DFT results

Mg₂ScZn₆ [P6/mmm, #191] by BEEF-vdW → volume of the unit cell 158.4 Å³, number of formula units Z 1
TlGaSeTe [R3m, #160] by PET-OMAD-S+D3(BJ) (machine-learned potential) → unit-cell volume (hexagonal axes, Z = 6) 672.2 Å³
Y2CuZnP2O2 [P-4m2] by PBEsol+U → cell volume V 121.9 Å³, number of atoms in the cell 8
BaSrAu₂Si₂ [P6̄m2, #187] by PET-OMAD-S (machine-learned potential) → volume of the conventional unit cell (24 atoms) 596.0 Å³, volume per atom 24.83 Å³
Ba₃SrSn₁₂ [Pmm2, #25] by r²SCAN → volume of the conventional unit cell (16 atoms) 512.6 Å³, volume per atom 32.04 Å³
Gd₃SbO₇ [Cmcm, #63] by r²SCAN → conventional cell volume (Z = 4) 603.2 Å³
anatase HfO2 [I41/amd] by DFT-LDA → volume of the conventional unit cell (Z = 4) 161.8 Å³
NiCu₂Au [P4/mmm, #123] by r²SCAN → unit cell volume (Z = 1) 50.84 Å³
MgCd₃SeTe₃ [P3m1, #156] by PBEsol+D3(BJ) → conventional cell volume 248.5 Å³, number of formula units Z 1
PtHg₂ [P4/mmm, #123] by optB86b-vdW → unit cell volume (Z = 1) 67.20 Å³
KLaHf₂S₆ [P4/mmm, #123] by r²SCAN → unit-cell volume (Z = 1) 241.9 Å³
ruthenium dioxide [P4₂/mnm, #136] by SevenNet-0 (machine-learned potential) → unit cell volume 64.81 Å³, number of atoms in the cell 6
Cr3Si-type Ti₃Pt by HSE → unit cell volume (8 atoms) 125.8 Å³, volume per atom 15.72 Å³
Li₂TaNbO₆ [Fm3̄m, #225] by GGA-PBEsol → cell volume V 484.8 Å³, number of formula units Z 4
titanium nitride by PW91 → unit cell volume 76.90 Å³, number of atoms in the cell 8
Pt₃Fe [R3̄m, #166] by EAM (force field) → volume of the conventional unit cell (hexagonal axes) 167.1 Å³, number of atoms in the cell 12, volume per atom 13.92 Å³
AgAuBr₃ [C2/m, #12] by r2SCAN+rVV10 → unit-cell volume 587.8 Å³, number of formula units Z 4
fct iron platinum by GGA-PBEsol → unit cell volume (Z = 1) 26.70 Å³
InGaO3 [Cmc21] by DFT-LDA → unit-cell volume 238.2 Å³, number of formula units Z 4, volume per atom 11.91 Å³
TiZrGeSe6 [R3] by r2SCAN+rVV10 → unit-cell volume (hexagonal axes, 27 atoms) 645.6 Å³
Si₃C [P3̄m1, #164] by PET-MAD-S 1.6 (machine-learned potential) → volume of the unit cell (8 atoms) 132.9 Å³
Ag2NiCr3O8 [R-3m] by PBE+U → volume of the conventional unit cell (hexagonal axes, Z = 3) 493.9 Å³
Ti₄Ta₂O₁₃ [C2/c, #15] by r2SCANh → conventional cell volume (Z = 4) 825.4 Å³
CsBrF₂ [R3̄m, #166] by GGA-PBEsol → volume of the conventional unit cell (hexagonal axes) 277.3 Å³, number of formula units Z 3, volume per atom 23.10 Å³